Computed values

dysprosium oxide (Dy2O3) (#164), O_i, at the defect's most favorable μ limit by r2SCAN with HSE06 band edges → formation energy (charge +2, Fermi level at VBM) 1.70 eV, formation energy (charge 0, Fermi level at VBM) 1.66 eV, formation energy (charge -2, Fermi level at VBM) 6.66 eV
Sr2MgGe2O7 (P-421m), O vacancy, site 2c at 0 0.5 0.82 by r2SCAN with HSE06 band edges (remark: further charges may be stable) → no. of unpaired e⁻ (charge +2) 0.00, no. of unpaired e⁻ (charge +1) 1, no. of unpaired e⁻ (charge 0) 0.00
Ag2MgGeS4 (#82), electron transport by HSE06 + spin-orbit coupling → Seebeck coefficient at 900 K and a carrier concentration of 1e+18 cm⁻³ -456 μV/K, Seebeck coefficient at 900 K and a carrier concentration of 1e+19 cm⁻³ -263 μV/K, Seebeck coefficient at 900 K and a carrier concentration of 1e+20 cm⁻³ -109 μV/K
C7H3AgN2O2S (#14) by r2SCAN+rVV10 → principal component of the electric field gradient at the silver site 10.9 ×10²¹ V/m², Ag-site field-gradient asymmetry parameter 0.29, principal component of the electric field gradient at the sulfur site 19.4 ×10²¹ V/m², S-site field-gradient asymmetry parameter 0.50, abs(C_Q) for S 32.6 MHz, highest S NQR frequency 16.9 MHz
Zr2Pt2GaSb (I-42d), As on Sb's site, in the growth that favours it most by r2SCAN with HSE06 band edges → formation energy with the Fermi level at midgap 0.26 eV
EuAu5 intermetallic (#191) by r²SCAN → ⟨ε_2^inter⟩ (800–2500 nm) 27
Ba2Mg2AsSbF2 (P4mm) by r²SCAN → cell volume per atom 25 A^3/atom
CmHCl2 (#160) by HSE06 → calculated bandgap energy 5.0 eV
nickel copper silicide (Ni4Cu3Si) (#139) by r²SCAN → Im ε_inter at ħω = 0.5 eV 37, Im ε_inter at ħω = 0.75 eV 41, Im ε_inter at ħω = 1 eV 37, Im ε_inter at ħω = 1.25 eV 31, Im ε_inter at ħω = 1.5 eV 24, Im ε_inter at ħω = 2 eV 17
Ba2RhPt intermetallic (#38) by r²SCAN → Fermi-level DOS projected onto Ba 5d orbitals (per eV per Ba atom) 0.29, Fermi-level DOS projected onto Rh 4d orbitals (per eV per Rh atom) 0.60, Fermi-level DOS projected onto Pt 5d orbitals (per eV per Pt atom) 0.32
actinium cobalt manganese oxide (Ac2CoMnO6) (#225) by r2SCAN+U → onset of opposite-spin states below the top of the valence band 0.17 eV, opposite-spin conduction band edge above the CBM 0.82 eV
KNbWO6 (Ima2) by the Bethe-Salpeter equation for an X-ray absorption spectrum (on r2SCAN's bands) (remark: at one of O's 4 sites) → X-ray absorption cross section at the first maximum of the oxygen K edge from the Bethe–Salpeter equation 2.19 Mb
KYHg2F8 (Pmmm) by r²SCAN → energy above the convex hull 44 meV atom⁻¹, cohesive energy (E_coh) 3.85 eV/atom, density ρ 6.38 g cm⁻³, ΔH_f (incl. SOC) -2.763 eV/atom
CoNi9Zn2 intermetallic (#123) by r²SCAN → width of the hyperbolic region 0.00 eV, ⟨ε_2^inter⟩ (800–2500 nm) 63
ZrNb4Co intermetallic (#123) by r2SCAN+rVV10 → enthalpy of formation 0.1 eV/atom
KLaO2(0001) on a Cu2MgSiS4(010) substrate by r2SCAN+rVV10 → interfacial work of separation 0.213 J/m², d_min (film–substrate) 3.40 Å, interface dipole -1.43 eV